Computed values

Within r²SCAN, WIr2Pt4 [C2/m] is found to have an elastic constant C$_{11}$ of 467 GPa, an elastic constant C$_{12}$ of 251 GPa, an elastic constant C$_{13}$ of 199 GPa, an elastic constant C$_{22}$ of 458 GPa, an elastic constant C$_{23}$ of 231 GPa and an elastic constant C$_{33}$ of 468 GPa.

rhombohedral Sc$_4$Pd$_2$AgAu [R$\bar{3}$m, #166] was studied in r²SCAN, where its elastic constant C$_{11}$ equals 158 GPa, its elastic constant C$_{12}$ equals 90.0 GPa, its elastic constant C$_{13}$ equals 86.8 GPa, its elastic constant C$_{33}$ equals 159 GPa, its elastic constant C$_{44}$ equals 29.6 GPa and its elastic constant C$_{14}$ equals -4.5 GPa.

Within r²SCAN, orthorhombic CdSeO$_3$ [Pnma, #62] is found to have an elastic constant C$_{11}$ of 120 GPa, an elastic constant C$_{12}$ of 49.6 GPa, an elastic constant C$_{13}$ of 68.5 GPa, an elastic constant C$_{22}$ of 113 GPa, an elastic constant C$_{23}$ of 82.6 GPa and an elastic constant C$_{33}$ of 146 GPa.

Within r²SCAN, Lu4Hf3O12 [P-1] is found to have an elastic constant C$_{24}$ of 9.0 GPa, an elastic constant C$_{25}$ of -12.7 GPa, an elastic constant C$_{26}$ of 1.8 GPa, an elastic constant C$_{34}$ of 2.5 GPa, an elastic constant C$_{35}$ of 22.0 GPa and an elastic constant C$_{36}$ of -15.9 GPa.

Within r²SCAN, trigonal LaMgZn$_2$Si$_2$ [P$\bar{3}$m1, #164] is found to have an elastic constant C$_{11}$ of 128 GPa, an elastic constant C$_{12}$ of 57.3 GPa, an elastic constant C$_{13}$ of 59.2 GPa, an elastic constant C$_{33}$ of 98.3 GPa, an elastic constant C$_{44}$ of 56.7 GPa and an elastic constant C$_{14}$ of 17.7 GPa.

Within r²SCAN, triclinic V$_4$O$_5$(AsO$_4$)$_2$ [P1, #1] is found to have an elastic constant C$_{11}$ of 192 GPa, an elastic constant C$_{12}$ of 74.8 GPa, an elastic constant C$_{13}$ of 67.2 GPa, an elastic constant C$_{22}$ of 172 GPa, an elastic constant C$_{23}$ of 59.8 GPa and an elastic constant C$_{33}$ of 247 GPa.

Within r²SCAN, hexagonal Ca$_2$NiAl$_3$ [P6$_3$/mmc, #194] is found to have an elastic constant C$_{11}$ of 131 GPa, an elastic constant C$_{12}$ of 28.3 GPa, an elastic constant C$_{13}$ of 42.2 GPa, an elastic constant C$_{33}$ of 136 GPa and an elastic constant C$_{44}$ of 45.0 GPa.

monoclinic CaPd$_3$Bi$_2$ [C2/m, #12] was studied in r²SCAN, where its elastic constant C$_{11}$ equals 112 GPa, its elastic constant C$_{12}$ equals 55.3 GPa, its elastic constant C$_{13}$ equals 70.5 GPa, its elastic constant C$_{22}$ equals 111 GPa, its elastic constant C$_{23}$ equals 50.3 GPa and its elastic constant C$_{33}$ equals 109 GPa.